DFT results

With r2SCAN, we obtain for the V_N× defect in orthorhombic BaHf4N6 (Cmcm) (N-rich conditions) a defect formation energy of 1.4 eV.
With PET-OMAD-S (machine-learned potential), we obtain for a neutral La vacancy in LaAg4Sn (F-43m) (24-atom cell, from the pure elements) a defect formation energy of 2.2 eV.
With HSE06, we obtain for a neutral Ag-on-Sr antisite (4-fold site) in Sr3Ag2 (R-3) (30-atom cell, Ag-rich) (remark: doubtful: it includes the strain energy of another functional's geometry) a defect formation energy of 0.5 eV.
With r²SCAN+rVV10, we obtain for the V_Ag× defect in tetragonal AgLaNiSi2 (P4/nmm) (30-atom supercell, referenced to the pure elements) a defect formation energy of 1.6 eV.
With r2SCAN, we obtain for the V_N× defect in orthorhombic ordered Ga0.5Al0.5N (Pmc21) (lattice site 2a (0 0.17 0.39), μ_N at the N-rich limit) a defect formation energy of 5.2 eV.
With r²SCAN+rVV10, we obtain for the V_Bi× defect in rhombohedral BiSbTe3 (R3m) (Bi-rich conditions) a defect formation energy of 1.7 eV.
Calculations on the As_Al× defect (site 1 of 2) in orthorhombic Al4As7Ga3 (Imm2) (28-atom supercell, referenced to the pure elements) with PET-OMat-S (machine-learned potential) yield a defect formation energy of 2.1 eV.
With r²SCAN+rVV10, we obtain for the V_S× defect in monoclinic Ba8Fe3GaS16 (Pm) (S-rich conditions) a defect formation energy of 0.0 eV.
Calculations on the La_i× defect in hexagonal LaSn6Ta6 (P6/mmm) (26-atom supercell, referenced to the pure elements) with HSE06 (remark: doubtful: it includes the strain energy of another functional's geometry) yield a defect formation energy of 2.6 eV.
With LDA, we obtain for the O_i× defect in monoclinic Cd2MgSe6Zn3 (Cm) (36-atom supercell, referenced to the pure elements) (remark: doubtful: it includes the strain energy of another functional's geometry) a defect formation energy of -0.7 eV.
With r2SCAN, we obtain for the V_Ba× defect (12-fold site) in tetragonal Ba2CuSr2 (P4/mmm) (30-atom supercell, referenced to the pure elements) a defect formation energy of 0.8 eV.
With PBEsol, we obtain for a neutral Ag vacancy in CaAgBi (Cmc21) (24-atom cell, from the pure elements) a defect formation energy of 0.2 eV.
With rev-vdW-DF2, we obtain for the H_i× defect in tetragonal Au4Ba2GaGe3 (P-4m2) (30-atom supercell, referenced to the pure elements) (remark: doubtful: it includes the strain energy of another functional's geometry) a defect formation energy of 0.3 eV.
Calculations on the P_Si× defect in a sheet of silicon monophosphide (64-atom supercell, P-rich conditions) with PET-OMAD-S (machine-learned potential) yield a defect formation energy of 0.7 eV.
Calculations on the V_Cu× defect in tetragonal AlCuSe4Zn2 (I-42m) (Cu-rich conditions) with r2SCAN yield a defect formation energy of 0.5 eV.
With PET-MAD-S 1.6+D3(BJ) (machine-learned potential), we obtain for the V_Se× defect (site 2 of 8) in monoclinic ordered Cd0.875Zn0.125Se (Cm) (32-atom supercell, referenced to the pure elements) a defect formation energy of 2.9 eV.
With PBEsol, we obtain for the V_Cs× defect in cubic perovskite caesium cadmium chloride (35-atom supercell, referenced to the pure elements) a defect formation energy of 5.5 eV.
Calculations on the S_Se× defect (site 1 of 4) in rhombohedral ordered Cd0.8Zn0.2S0.2Se0.8 (R3m) (30-atom supercell, referenced to the pure elements) with HSE06 (remark: doubtful: it includes the strain energy of another functional's geometry) yield a defect formation energy of 0.0 eV.
Calculations on the Li_Si× defect in cubic LiNiScSi (F-43m) (32-atom supercell, referenced to the pure elements) with BLYP (remark: doubtful: it includes the strain energy of another functional's geometry) yield a defect formation energy of 2.7 eV.
With PBEsol, we obtain for the Mg_In× defect in orthorhombic In2Mg5Sr (Immm) (24-atom supercell, referenced to the pure elements) (remark: doubtful: it relaxed to a cell whose proportions differ from the given one's by over 8%) a defect formation energy of 0.8 eV.
Calculations on the V_Pt× defect in tetragonal Al2NiPt (I-4m2) (36-atom supercell, referenced to the pure elements) with LDA (remark: doubtful: it includes the strain energy of another functional's geometry) yield a defect formation energy of 2.6 eV.
Calculations on the Li_i× defect in tetragonal ordered Sc0.375Ga0.375Al0.25N (P-4) (32-atom supercell, referenced to the pure elements) with SCAN (remark: doubtful: it includes the strain energy of another functional's geometry) yield a defect formation energy of 1.5 eV.
With rev-vdW-DF2, we obtain for the V_Cs× defect in cubic Br6Cs2Ta (Fm-3m) (36-atom supercell, referenced to the pure elements) (remark: doubtful: it includes the strain energy of another functional's geometry) a defect formation energy of 2.8 eV.
Calculations on the V_O× defect (site 2 of 8) in triclinic ordered Cd2Sn2.5Ge0.5O8 (P-1) (52-atom supercell, referenced to the pure elements) with HSE06 yield a defect formation energy of 3.6 eV.